Computed values

formula  symmetry  theory  result
monoclinic PtPb2I6  P21/c  r2SCAN+rVV10  unit-cell volume 715.1 Å³; number of formula units Z 2
stannite SnZnAg2S4  -  HSEsol  unit cell volume (Z = 2) 357.1 Å³; volume per atom 22.32 Å³
Na5Co3Mn2O10  C2/m  r²SCAN  volume of the conventional unit cell 398.4 Å³; number of atoms in the cell 40
orthorhombic ZrTi3  Cmmm  GGA-PBEsol  cell volume 144.9 Å³; number of formula units Z 2; volume per atom 18.11 Å³
orthorhombic ScTbS3  Pnma  r²SCAN  unit cell volume (20 atoms) 427.0 Å³; volume per atom 21.35 Å³
Ta3NbSn2S12  P1  MACE-MPA-0 (machine-learned potential)  unit cell volume 429.8 Å³; number of formula units Z 1
MoSiO5  P4/n  r2SCAN+U+rVV10  volume of the conventional unit cell 166.5 Å³; number of formula units Z 2
Ba2AcBiO6  Pc  r²SCAN  cell volume 357.0 Å³; number of atoms in the cell 20
monoclinic CuNi4La2B4  C2/m  r²SCAN  unit cell volume 282.3 Å³; number of atoms in the cell 22; volume per atom 12.83 Å³
orthorhombic HfSrPbS4  Cmmm  PET-OMat-S (machine-learned potential)  volume of the conventional unit cell (28 atoms) 727.2 Å³
rhombohedral V3NbTi2N6  R3  PET-OMat-S (machine-learned potential)  unit-cell volume (hexagonal axes, Z = 3) 346.0 Å³
Ba2HfSe4  I4/mmm  r2SCAN+rVV10  cell volume V (Z = 2) 430.9 Å³
orthorhombic Au2Rb2SeS3  Amm2  r²SCAN  conventional cell volume (16 atoms) 441.9 Å³
hexagonal Pd4LaCaGe2  P-6m2  r²SCAN  conventional cell volume 160.9 Å³; number of atoms in the cell 8
RhPtIn2  P4/mmm  r²SCAN  conventional cell volume 68.12 Å³; number of atoms in the cell 4
Ga4Sb3P  P-43m  GGA-PBE  volume of the unit cell 218.9 Å³; number of atoms in the cell 8
trigonal In3BN3P  P3m1  r²SCAN  volume of the unit cell (8 atoms) 118.6 Å³
tetragonal Ge2Sn2STe3  P4mm  PET-OMat-S (machine-learned potential)  cell volume 229.6 Å³; number of formula units Z 1; volume per atom 28.70 Å³
monoclinic OsCo2  C2/c  GGA-PBEsol  volume of the unit cell 135.0 Å³; number of atoms in the cell 12; volume per atom 11.25 Å³
trigonal Ti5Na4O12  P-3  r²SCAN  cell volume (Z = 1) 233.3 Å³; volume per atom 11.11 Å³
orthorhombic WCrN2  Imm2  AM05  cell volume V (8 atoms) 72.60 Å³
rhombohedral Zn3PtMg2  R-3m  r²SCAN  cell volume (hexagonal axes) 285.9 Å³; number of formula units Z 3; volume per atom 15.89 Å³
CuCo3  R-3m  EAM (force field)  conventional cell volume (hexagonal axes) 135.7 Å³; number of formula units Z 3
rhombohedral Sc3As2  R-3m  optB88-vdW  unit cell volume (hexagonal axes) 340.7 Å³; number of formula units Z 3; volume per atom 22.72 Å³